Calculated properties

Q: What does r2SCAN meta-GGA give for Co7Ni9 in Pm-3m?
A: The Re(ε) at 633 nm is -5.8 and the imaginary permittivity ε″ at 633 nm is 16.

Q: What does r2SCAN meta-GGA give for LaY2MgAu4 in R-3m?
A: The Re(ε) at 633 nm is -12 and the imaginary permittivity ε″ at 633 nm is 13.